First-principles data

When AlBN2 (P-4m2) is calculated with DFT (PBEsol) (remark: doubtful: the cell and its end members may not have kept one structure), the enthalpy of mixing ΔH_mix from the F-43m end members BN and AlN is 335.1 meV atom⁻¹.